We ran r²SCAN+rVV10 on the TaAs (001) (I41md)/BP (110) (F-43m) interface and found that its shortest interatomic distance across the interface is 2.16 Å.

When the Ti2AlN (10-10) (P63/mmc)/GeO2 (100) (P42/mnm) interface is calculated with r²SCAN+rVV10, the shortest interatomic distance across the interface is 1.78 Å and the interface dipole potential is -1.62 eV.

We ran r²SCAN+rVV10 on the NbRu (101) (P4/mmm)/MoTe2 (0001) (P63/mmc) interface and found that its shortest interatomic distance across the interface is 2.61 Å and its interface dipole potential is 0.26 eV.

We ran r²SCAN+rVV10 on the Hf (10-11) (P63/mmc)/Ca3WO6 (10-1) (P21/c) interface and found that its shortest interatomic distance across the interface is 2.06 Å and its interface dipole potential is 1.22 eV.

We ran r²SCAN+rVV10 on the Au (100) (Fm-3m)/BP (100) (F-43m) interface and found that its shortest interatomic distance across the interface is 2.20 Å and its interface dipole potential is -0.16 eV.

We ran r²SCAN+rVV10 on the Ni (111) (Fm-3m)/AuSn (0001) (P63/mmc) interface and found that its shortest interatomic distance across the interface is 2.53 Å and its contact potential difference Φ(film) − Φ(substrate) is 0.145 eV.

We ran r²SCAN+rVV10 on Fm-3m YSe(100) on Fm-3m AgBr(100) and found that its shortest interatomic distance across the interface is 2.87 Å and its interface dipole potential is -1.16 eV.

When Fd-3m La2Sn2O7(100) on I-4 Cu2ZnSnS4(001) is calculated with r²SCAN+rVV10, the shortest interatomic distance across the interface is 2.00 Å.

When the Cr3C (010) (Pnma)/PbSe (111) (Fm-3m) interface is calculated with r²SCAN+rVV10, the shortest interatomic distance across the interface is 2.44 Å.

When the Ag (111) (Fm-3m)/La3TaO7 (110) (Cmcm) interface is calculated with r²SCAN+rVV10, the shortest interatomic distance across the interface is 2.29 Å and the interface dipole potential is 1.15 eV.

We ran r²SCAN+rVV10 on the Cu3NbSe4 (100) (P-43m)/HfO2 (001) (P42/nmc) interface and found that its shortest interatomic distance across the interface is 1.89 Å.

When P4/mbm V3B2(100) on Fm-3m NiO(100) is calculated with r²SCAN+rVV10, the shortest interatomic distance across the interface is 1.88 Å and the interface dipole potential is 0.12 eV.

We ran r²SCAN+rVV10 on the Rh (100) (Fm-3m)/KH (100) (Fm-3m) interface and found that its shortest interatomic distance across the interface is 1.66 Å and its interface dipole potential is 4.91 eV.

When the InGaN2 (010) (Pmc21) [wurtzite (10-10)]/SiO2 (10-10) (P3221) interface is calculated with r²SCAN+rVV10, the shortest interatomic distance across the interface is 1.76 Å.

We ran r²SCAN+rVV10 on the LaRu2 (100) (Fd-3m)/Sm2O2S (01-11) (P-3m1) interface and found that its shortest interatomic distance across the interface is 2.02 Å and its interface dipole potential is 0.69 eV.

We ran r²SCAN+rVV10 on the MoP (10-10) (P-6m2)/SrSnO3 (001) (Pnma) interface and found that its shortest interatomic distance across the interface is 1.59 Å and its interface dipole potential is 1.21 eV.

We ran r²SCAN+rVV10 on the Ta2C (0001) (P-3m1)/Ca2Al2O5 (110) (Ima2) interface and found that its shortest interatomic distance across the interface is 1.94 Å and its interface dipole potential is 1.80 eV.

When Im-3m Ta(100) on I41md NbP(001) is calculated with r²SCAN+rVV10, the shortest interatomic distance across the interface is 2.66 Å.

When the Cu (110) (Fm-3m)/GdScO3 (100) (Pnma) interface is calculated with r²SCAN+rVV10, the shortest interatomic distance across the interface is 1.93 Å and the interface dipole potential is 0.96 eV.

When Fm-3m Ca(111) on P63/mmc InSe(0001) is calculated with r²SCAN+rVV10, the shortest interatomic distance across the interface is 2.82 Å and the interface dipole potential is -2.50 eV.

When P63/mmc AuSn(10-11) on Ccce AuSn4(010) is calculated with r²SCAN+rVV10, the shortest interatomic distance across the interface is 2.74 Å.

We ran r²SCAN+rVV10 on the CoSi (110) (P213)/DyNiSb (110) (F-43m) interface and found that its shortest interatomic distance across the interface is 2.31 Å and its interface dipole potential is 1.61 eV.

We ran r²SCAN+rVV10 on the Y3Al5O12 (110) (Ia-3d)/Cs2GeF6 (110) (Fm-3m) interface and found that its shortest interatomic distance across the interface is 1.85 Å.

When the ZrMo2O8 (20-1) (C2/c)/C (111) (Fd-3m) interface is calculated with r²SCAN+rVV10, the shortest interatomic distance across the interface is 1.36 Å.